Computed values

Calculations on cubic Mn7PbO12 with r2SCAN+U yield an energy above the convex hull of 17 meV atom⁻¹, a density of states at the Fermi energy of 0.13 per eV per atom, a bare Sommerfeld coefficient of 6.0 mJ/(mol K²), a ρ_calc of 6.30 g/cm³ and a spin-orbit-corrected formation energy per atom of -1.904 eV per atom.

Calculations on monoclinic La6Sb5Se (C2/m) with r2SCAN+rVV10 yield an energy above the convex hull of 0.0 meV atom⁻¹, a cohesive energy per atom of 5.16 eV per atom, a density of states at the Fermi energy of 0.23 per eV per atom, a bare Sommerfeld coefficient of 6.6 mJ/(mol K²), a ρ_calc of 6.25 g/cm³ and a spin-orbit-corrected formation energy per atom of -1.664 eV per atom.

With PBEsol+DMFT, we obtain for rhombohedral Fe3Mg2Ge (R-3m) a Sommerfeld parameter γ of 84.00 mJ/(mol K²).

Calculations on trigonal Cd2MgS3 (P-3m1) with PBEsol yield a S_298.15 of 204.42 J/(mol K).

With PBEsol+DMFT at 600 K with a fixed double counting, we obtain for CsCl-type BeCo a proportion of states on the magnetic ions at the poorer edge of the DMFT band gap, defined as 0 if the gap is absent or set by a broad band of 0.00 % and an electronic heat capacity coefficient by DMFT of 9.02 mJ/(mol K²).

With r2SCAN, we obtain for orthorhombic SnHgCu2S4 (Pmn2_1) an energy above the convex hull of 10 meV atom⁻¹, a cohesive energy per atom of 3.30 eV per atom, a density of states at the Fermi energy of 0.003 per eV per atom, a bare Sommerfeld coefficient of 0.056 mJ/(mol K²), a ρ_calc of 5.59 g/cm³ and a spin-orbit-corrected formation energy per atom of -0.384 eV per atom. In the lab, SnHgCu2S4 (tetragonal, I-42m) shows a density of 5.56 g/cm³ (directly measured, not X-ray).

Calculations on rhombohedral Au2PtPd (R3m) with r2SCAN yield an energy above the convex hull of 67 meV atom⁻¹, a cohesive energy per atom of 4.17 eV per atom, a density of states at the Fermi energy of 0.51 per eV per atom, a bare Sommerfeld coefficient of 4.84 mJ/(mol K²), a ρ_calc of 17.75 g/cm³ and a spin-orbit-corrected formation energy per atom of -0.020 eV per atom.

Calculations on tetragonal HfO2 with PET-OMAD-S (machine-learned potential) yield a S_298.15 of 62.49 J/(mol K). Experimentally, HfO2 (monoclinic, P21/c) has a standard entropy of 59.4 J/(mol K) (298 K).

Calculations on RuRh2Al3 (P4/mmm) with r2SCAN yield an energy above the convex hull of 11 meV atom⁻¹, a cohesive energy per atom of 5.71 eV per atom, a density of states at the Fermi energy of 0.26 per eV per atom, a bare Sommerfeld coefficient of 3.72 mJ/(mol K²) and a ρ_calc of 8.13 g/cm³.

With r2SCAN, we obtain for tetragonal Sn4InPd3Ba2 (P-4m2) an energy above the convex hull of 24 meV atom⁻¹, a cohesive energy per atom of 3.87 eV per atom, a density of states at the Fermi energy of 0.42 per eV per atom, a bare Sommerfeld coefficient of 10.0 mJ/(mol K²), a ρ_calc of 7.69 g/cm³ and a spin-orbit-corrected formation energy per atom of -0.691 eV per atom.

Calculations on tetragonal SnAlMg6 (P4/mmm) with PBEsol yield a lowest ω_opt(Γ) (< 0 if imaginary) of 86.08 cm-1, a coefficient of linear expansion at 300 K averaged over the three principal axes of 22.77 ppm/°C, an average Grüneisen parameter at 300 K of 1.720, a constant-pressure heat capacity at 300 K of 197.12 J/(mol K) and a S_298.15 of 265.28 J/(mol K).

With r2SCAN, we obtain for monoclinic Ag2MgCaSb2 (Pm) an energy above the convex hull of 76 meV atom⁻¹, a cohesive energy per atom of 2.93 eV per atom, a density of states at the Fermi energy of 0.03 per eV per atom, a bare Sommerfeld coefficient of 0.48 mJ/(mol K²), a ρ_calc of 5.89 g/cm³ and a spin-orbit-corrected formation energy per atom of -0.498 eV per atom.

Calculations on Ca4Rh (I41/amd) with r2SCAN yield an energy above the convex hull of 3 meV atom⁻¹, a cohesive energy per atom of 3.00 eV per atom, a density of states at the Fermi energy of 0.54 per eV per atom, a bare Sommerfeld coefficient of 6.35 mJ/(mol K²) and a ρ_calc of 2.57 g/cm³.

Calculations on orthorhombic V2NbP (Cmcm) (-2% isotropic strain within the (001) plane) with PBEsol+DMFT yield a Sommerfeld parameter γ of 5.620 mJ/(mol K²).

Calculations on Y6Se5S (C2/m) with r2SCAN yield an energy above the convex hull of 0.0 meV atom⁻¹, a cohesive energy per atom of 5.42 eV per atom, a density of states at the Fermi energy of 0.30 per eV per atom, a bare Sommerfeld coefficient of 8.4 mJ/(mol K²) and a ρ_calc of 5.64 g/cm³.

With PBEsol+DMFT, we obtain for TaPd2Ni (P4/mmm) a Sommerfeld parameter γ of 22.640 mJ/(mol K²).

With r2SCAN, we obtain for orthorhombic Cu2Yb (Imma) a constant-volume heat capacity (Cv, 50 K) of 33.0 J/(mol K), a constant-volume heat capacity (Cv, 100 K) of 58.2 J/(mol K), a constant-volume heat capacity (Cv, 200 K) of 69.9 J/(mol K), a constant-volume heat capacity (Cv, 298 K) of 72.6 J/(mol K), a constant-volume heat capacity (Cv, 600 K) of 74.4 J/(mol K) and a constant-volume heat capacity (Cv, 1000 K) of 74.7 J/(mol K).

With r2SCAN, we obtain for monoclinic RhAgF6 (P2_1/c) a vibrational entropy at 50 K of 26.4 J/(mol K), a vibrational entropy at 100 K of 71.2 J/(mol K), a vibrational entropy at 200 K of 150.4 J/(mol K), a vibrational entropy at 298 K of 212.0 J/(mol K), a vibrational entropy at 600 K of 338.4 J/(mol K) and a vibrational entropy at 1000 K of 436.8 J/(mol K).

Calculations on HfZr2CrC4 (P1) (Cm order) with PBEsol+DMFT yield a Sommerfeld parameter γ of 44.456 mJ/(mol K²).

With PBEsol+DMFT, we obtain for the (100) facet of tetragonal PtTi2ScN (I4/mcm) (film thickness 5.7 Å) a Sommerfeld parameter γ of 13.440 mJ/(mol K²).

Calculations on rhombohedral IrRh2MgO6 (R3) with r2SCAN yield a constant-volume heat capacity (Cv, 50 K) of 16 J/(mol K), a constant-volume heat capacity (Cv, 100 K) of 57 J/(mol K), a constant-volume heat capacity (Cv, 200 K) of 135 J/(mol K), a constant-volume heat capacity (Cv, 298 K) of 181 J/(mol K), a constant-volume heat capacity (Cv, 600 K) of 229 J/(mol K) and a constant-volume heat capacity (Cv, 1000 K) of 242 J/(mol K).

Calculations on tetragonal Ti3P (I-4) with r2SCAN yield an energy above the convex hull of 16 meV atom⁻¹, a cohesive energy per atom of 5.27 eV per atom, a density of states at the Fermi energy of 0.62 per eV per atom, a bare Sommerfeld coefficient of 5.88 mJ/(mol K²) and a ρ_calc of 4.72 g/cm³. In experiments on Ti3P (P42/n), the density is 4.624 g/cm³ (X-ray).

Calculations on rhombohedral GaNb3P6O24 (R3) with r2SCAN yield a constant-volume heat capacity (Cv, 50 K) of 82 J/(mol K), a constant-volume heat capacity (Cv, 100 K) of 214 J/(mol K), a constant-volume heat capacity (Cv, 200 K) of 418 J/(mol K), a constant-volume heat capacity (Cv, 298 K) of 544 J/(mol K), a constant-volume heat capacity (Cv, 600 K) of 728 J/(mol K) and a constant-volume heat capacity (Cv, 1000 K) of 796 J/(mol K).

Calculations on Ba8Ag2Au (C2/m) with r2SCAN yield an energy above the convex hull of 28 meV atom⁻¹, a cohesive energy per atom of 2.54 eV per atom, a density of states at the Fermi energy of 0.84 per eV per atom, a bare Sommerfeld coefficient of 21.8 mJ/(mol K²), a ρ_calc of 4.38 g/cm³ and a spin-orbit-corrected formation energy per atom of -0.228 eV per atom.